Calculated properties

RhNi4Sc5 [P4/mmm, #123] was studied in r2SCAN, where its bulk resistivity times mean free path along the axis where the product is largest equals 10.6 ×10⁻¹⁶ Ω m².
Cr2GaTlO8 [P-3m1, #164] was studied in r2SCAN+SOC, where its band gap E_g including spin-orbit coupling (r2SCAN) equals 2.81 eV.
Within r2SCAN+U, InCo4BaO7 [P1, #1] is found to have a magnetic moment per atom of 0.00 μB per atom.
Within r2SCAN, Ru5Nb6Ta [Cmmm, #65] is found to have a magnetic moment per atom of 0.04 μB per atom.
BiHo2O2 [I4/mmm, #139] was studied in r2SCAN, where its magnitude of C_Q(O) equals 0.647 MHz and its highest pure quadrupole resonance frequency of oxygen equals 0.194 MHz.
Within r2SCAN with HSE06 band edges, a native silicon interstitial in Al2SiO5 [Pnnm, #58] is found to have an E_ZPL (hole capture, initial charge +1) of 4.66 eV, a reorganization energy for hole capture by the q = +1 defect of 1.79 eV, a ⟨ħω⟩ (h⁺ capture, initial q = +1) of 55 meV, a lower-bound estimate of the Huang–Rhys parameter S for hole trapping in charge state +1 of 32.6, a classical hole capture barrier (q = +1) of 1.15 eV and a luminescence peak if a centre of charge +1 captures a hole radiatively of 2.87 eV.
Within r2SCAN+rVV10, C18H32N4O4 [P-1] is found to have a number of electrons in occupied 2p states per N atom of 3.9 and a centroid of the occupied N 2p PDOS (E_VBM = 0) of -4.94 eV.
Within r2SCAN, Ru2TiSr6O12 [C2/m, #12] is found to have an rms vibrational amplitude of Ru in the a direction at 298 K of 0.049 Å, a root-mean-square displacement of ruthenium atoms along b at 298 K of 0.049 Å, a Ru c-axis RMS displacement at 298 K of 0.056 Å, an rms vibrational amplitude of O in the a direction at 298 K of 0.090 Å, a root-mean-square displacement of oxygen atoms along b at 298 K of 0.089 Å and an O c-axis RMS displacement at 298 K of 0.085 Å.
Within r2SCAN, BiAg5Mg6 [Immm, #71] is found to have a lightness in the CIE L*a*b* color space of 90, a CIE 1976 a* coordinate of 0.00, a CIELAB b* (+ yellow, − blue) of 3 and a C*_ab of 3.
Within r2SCAN, a neutral oxygen vacancy in wadeite-type SnRb2Si3O9 (12i, frac. coords. 0.03 0.78 0.61, μ_O at the O-rich limit) is found to have a defect formation energy (no ionic relaxation) of 5.93 eV and a change in total magnetization of 0.0 μB.
Within r2SCAN+rVV10, C16H12N2O5Zn [P2_1, #4] is found to have a Bader partial charge averaged over N sites of -1.34 e, a Bader partial charge averaged over H sites of 0.19 e, a Bader partial charge averaged over Zn sites of 1.37 e, a Bader partial charge averaged over C sites of 0.33 e and a Bader partial charge averaged over O sites of -1.26 e.
Within HSE06, a tellurium vacancy in BeCdTe2 [I-42d, #122] (remark: further charges may be stable) is found to have a (+2/0) thermodynamic transition level above the valence band edge of 0.85 eV, a (+2/0) thermodynamic transition level below the conduction band edge of 1.89 eV, a (0/-2) thermodynamic transition level above the valence band edge of 2.13 eV and a (0/-2) thermodynamic transition level below the conduction band edge of 0.60 eV.
Within r2SCAN, In2SnPb [F222] is found to have an atomic volume of 28.0 A^3/atom.
In5MgSe8 [F-43m, #216] was studied in r2SCAN+rVV10, where its second-order elastic constant C11 equals 66.1 GPa, its second-order elastic constant C12 equals 54.1 GPa and its second-order elastic constant C44 equals 23.6 GPa.
Within r2SCAN, RhCs2F5 [P4/mmm, #123] (remark: doubtful) is found to have an electron effective mass of 0.76 m_e.
Within r2SCAN, CaSrSi2 [Amm2, #38] (remark: metallic, and in good metals electrons carry most of the heat) is found to have a Pugh's ductility index (B/G) of 1.40, a P-wave velocity V_P of 5.77 km s⁻¹, a sound velocity v_T (shear mode) of 3.49 km s⁻¹, an average sound velocity of 3.86 km s⁻¹, a characteristic Debye temperature Θ of 389 K and a theoretical minimum κ_L of 0.81 W/m-K.